Computed values

## NbMnSb (space group P4/nmm, #129)
RPA@r2SCAN results
energy of formation: -0.12 eV per atom

## Ta$_{0.65}$Al$_{0.35}$O$_{2.15}$ glass
r2SCAN+rVV10 results
remark: a learned potential made the glass
Cahill-Pohl minimum thermal conductivity at 300 K: 0.85 W/(m K)
Cahill-Pohl minimum thermal conductivity at high temperature: 0.92 W/(m K)
longitudinal speed of sound: 4.38 km/s
transverse speed of sound: 2.43 km/s

## Ni12SiB5 (space group Immm)
r2SCAN results
unscreened plasma energy of free electrons: 2.83 eV
least unscreened plasma energy over polarisations: 2.64 eV
lowest plasmon: 21.60 eV
plasmonic quality −ε1/ε2 at 633 nm: 0.32
sunlight absorbed by an opaque piece: 36 %
daylight through a 10 nm film: 24 %

## Y$_4$Pt$_3$Ga (space group Pmm2, #25), under biaxial strain of +1% in the (001) plane
HSE06 results
volume: 22.8 Å³ per atom

## La$_2$PdZn$_3$ (space group Pmm2, #25)
r2SCAN results
bulk modulus: 64 GPa

## strontium vanadate chlorapatite (Sr$_5$V$_3$O$_{12}$Cl)
r2SCAN results
energy above hull: 0.0 meV/atom
cohesive energy: 5.92 eV/atom
density: 4.12 g/cm³

## Cu3Cr4(PO4)6 (space group P-1)
r2SCAN+U results
elastic constant (C44): 83.0 GPa
elastic constant (C55): 53.3 GPa
elastic constant (C66): 53.6 GPa
elastic constant (C14): -14.2 GPa
elastic constant (C15): -14.9 GPa
elastic constant (C16): 1.4 GPa

## InAl$_2$F$_9$ (space group P321, #150)
r2SCAN results
gap slope with pressure: -11.7 meV/GPa
calculated gap slope with log volume: 0.17 eV
calculated least direct gap slope with log volume: 0.79 eV
hydrostatic bulk modulus: 14.5 GPa

## Ca$_2$Pd$_6$Ge (space group P-3m1, #164)
r2SCAN results
mean interband ε2 from 800 to 2500 nm: 28

## CdIn$_2$GeAs$_4$ (space group I-42m, #121), substitutional Sb on the Ge site
r2SCAN+rVV10 with HSE06 band edges results
transition level above valence band (+1/0): 0.46 eV
transition level below conduction band (+1/0): 0.00 eV

## antiperovskite Mg$_3$BiN, interstitial H atom
r2SCAN with HSE06 band edges results
transition level above valence band (+1/0): 1.26 eV
transition level below conduction band (+1/0): 0.00 eV

## CoSnF$_4$ (space group P-1, #2)
r2SCAN+U results
elastic constant (C24): 6.8 GPa
elastic constant (C25): 8.3 GPa
elastic constant (C26): 6.0 GPa
elastic constant (C34): 2.6 GPa
elastic constant (C35): 14.5 GPa
elastic constant (C36): 1.9 GPa

## EuCu4Al8 (space group I4/mmm), (110) surface, ending in half a plane of EuCu2 over 2 Al
r2SCAN results
moment within spheres of topmost atoms (Eu): 6.89 μB

## CsLaCuCl6 (space group C2)
r2SCAN+rVV10 results
calculated least direct gap: 1.41 eV

## cadmium cyanamide (space group R-3m, #166)
DD-RSH-CAM results
calculated band gap: 4.39 eV

## CdI2-type silicon disulfide
r2SCAN+D3(BJ) results
density: 2.818 g/cm³
mean distance to the nearest neighbour: 2.301 Å
lattice constant a: 3.275 Å
lattice constant c: 5.850 Å
shortest distance from Si to another atom: 2.301 Å
experimental value: SiS2 (orthorhombic, Ibam): density = 2.04 g/cm³